LDA+U gives cubic CsRbCdNiF6 (space group F-43m, #216) (remark: not the ground state) a net magnetic moment per formula unit of 2.0 μB.
r²SCAN predicts that rhombohedral Cs2Rb2NaSnWO3F9 (space group R3m, #160) has a magnetic moment per formula unit of 0.00 μB.
TPSS gives tetragonal TiCrN2 (space group P4/mmm, #123) (remark: other calculations of this phase find no net moment) a net moment of 2.46 μB/formula unit.
r²SCAN predicts that orthorhombic Ti3W2ReSi12 (space group C222, #21) has a total magnetic moment of 0.00 μB per formula unit.
r²SCAN predicts that tetragonal ScCo2NiB (space group P4/mmm, #123) has a net moment per formula unit of 0.00 μB.
r²SCAN predicts that monoclinic LiW2BO8 (space group Pc, #7) has a magnetic moment per formula unit of 0.00 μB.
PBE+U predicts that perovskite SmCrO3 (remark: in its own antiferromagnetic order; 4f moments left out) has a net moment per formula unit of 0.00 μB.
r²SCAN predicts that U4ReOsAl6 (space group P-3m1) (remark: another spin order may be lower) has a magnetic moment per formula unit of 10.84 μB.
PBE+U gives orthorhombic Na4AgCoO4 (space group Pmn21, #31) a total spin moment of 0.00 μB per formula unit.
r²SCAN+U predicts that monoclinic Ca3FeMoO7 (space group Cm, #8) has a magnetic moment of 0.00 μB per formula unit.
r²SCAN predicts that c-In2O3 has a net moment per formula unit of 0.00 μB.
r²SCAN+rVV10 gives hexagonal CrNb3Te6 (space group P6322, #182) a total magnetic moment of 3.09 μB/formula unit.
GGA-PBE predicts that tetragonal ScPt2Al4 (space group P4/mmm, #123) has a magnetic moment per formula unit of 0.00 μB.
r²SCAN+U+rVV10 gives monoclinic PbMn4O9 (space group C2/m, #12) a total spin moment of 12.00 μB/formula unit.
r²SCAN gives tetragonal Sr2RuNbO6 (space group P4/mmm, #123) a net magnetic moment of 1.21 μB per formula unit.
r²SCAN+D3 predicts that hexagonal LuAl3C3 (space group P63/mmc, #194) has a total magnetic moment per formula unit of 0.00 μB.
r²SCAN predicts that orthorhombic NbSBr (space group Imm2, #44) has a net moment of 0.00 μB per formula unit.
HSE predicts that AgAlTeS (space group I212121) has a total spin moment per formula unit of 0.00 μB.
r²SCAN+U predicts that triclinic MnFe2TcO6 (space group P-1, #2) has a net magnetic moment of 2.0 μB per formula unit.
HLE17 predicts that tetragonal NpNi2Sn2 (space group I4/mmm, #139) has a magnetic moment of 0.00 μB/formula unit.
r²SCAN+rVV10 gives trigonal Ca2ThBr6 (space group P3m1, #156) a net moment of 0.00 μB per formula unit.
r²SCAN+U gives monoclinic VO(PO4) (space group C2, #5) a total magnetic moment of 0.00 μB/formula unit.
r²SCAN+U gives Mg4V2O9 (space group P-3c1) a net magnetic moment of 0.00 μB per formula unit.
PBE+U predicts that triclinic Sr2Co2Zn5F18 (space group P-1, #2) has a total magnetic moment of 0.00 μB per formula unit.